[PBEsol+DMFT at 600 K with a fixed double counting] Ti8Nb (I4/mmm, #139): magnetic-ion character at the poorer band edge in DMFT, set to 0 if gapless or if a wide band determines the gap = 0.00 %, electronic heat capacity coefficient by DMFT = 43.74 mJ/(mol K²)
[PBEsol+DMFT at 600 K with a fixed double counting] K5Ti6Te12 (Cm, #8): magnetic-ion character at the poorer band edge in DMFT, set to 0 if gapless or if a wide band determines the gap = 0.00 %, electronic heat capacity coefficient by DMFT = 117 mJ/(mol K²)
[PBEsol+DMFT at 600 K with a fixed double counting] V2Ru3In (P-3m1, #164), double counting: fixed, bands: pbesol, kelvin: 600: magnetic-ion character at the poorer band edge in DMFT, set to 0 if gapless or if a wide band determines the gap = 0.00 %, electronic heat capacity coefficient by DMFT = 19.38 mJ/(mol K²)
[r²SCAN+DMFT at 600 K with a fixed double counting] Cr3N2 (I4/mmm, #139), double counting: fixed, bands: r2scan, kelvin: 600: magnetic-ion character at the poorer band edge in DMFT, set to 0 if gapless or if a wide band determines the gap = 0.00 %, electronic heat capacity coefficient by DMFT = 43.5 mJ/(mol K²)
[PBEsol+DMFT at 600 K with a fixed double counting] HfTi2 (P6/mmm, #191), double counting: fixed, bands: pbesol, kelvin: 600: magnetic-ion character at the poorer band edge in DMFT, set to 0 if gapless or if a wide band determines the gap = 0.00 %, electronic heat capacity coefficient by DMFT = 7.5 mJ/(mol K²)
[r²SCAN+DMFT at 600 K with a fixed double counting] NbVB4 (P6/mmm, #191): magnetic-ion character at the poorer band edge in DMFT, set to 0 if gapless or if a wide band determines the gap = 0.00 %, electronic heat capacity coefficient by DMFT = 6.12 mJ/(mol K²)
[PBEsol+DMFT at 600 K with a fixed double counting] Ti5Mn3C (P4/mmm, #123), double counting: fixed, bands: pbesol, kelvin: 600: magnetic-ion character at the poorer band edge in DMFT, set to 0 if gapless or if a wide band determines the gap = 0.00 %, electronic heat capacity coefficient by DMFT = 20.7 mJ/(mol K²)
[PBEsol+DMFT at 600 K with a fixed double counting] Co2Al2Si (P-3m1), double counting: fixed, bands: pbesol, kelvin: 600: magnetic-ion character at the poorer band edge in DMFT, set to 0 if gapless or if a wide band determines the gap = 0.00 %, electronic heat capacity coefficient by DMFT = 9.0 mJ/(mol K²)
[PBEsol+DMFT at 600 K with a fixed double counting] Co3Se4 (C2/m, #12), double counting: fixed, bands: pbesol, kelvin: 600: magnetic-ion character at the poorer band edge in DMFT, set to 0 if gapless or if a wide band determines the gap = 0.00 %, electronic heat capacity coefficient by DMFT = 14.28 mJ/(mol K²)
[r²SCAN+DMFT at 600 K with a fixed double counting] La12Co6Tl (Im-3, #204): magnetic-ion character at the poorer band edge in DMFT, set to 0 if gapless or if a wide band determines the gap = 0.00 %, electronic heat capacity coefficient by DMFT = 40.1 mJ/(mol K²)
[r²SCAN+DMFT at 600 K with a fixed double counting] V15WFe32Al16 (Im-3m), double counting: fixed, bands: r2scan, kelvin: 600: magnetic-ion character at the poorer band edge in DMFT, set to 0 if gapless or if a wide band determines the gap = 0.00 %, electronic heat capacity coefficient by DMFT = 26 mJ/(mol K²)
[PBEsol+DMFT at 600 K with a fixed double counting] Ti3Nb2Mo (P21/m): magnetic-ion character at the poorer band edge in DMFT, set to 0 if gapless or if a wide band determines the gap = 0.00 %, electronic heat capacity coefficient by DMFT = 19.14 mJ/(mol K²)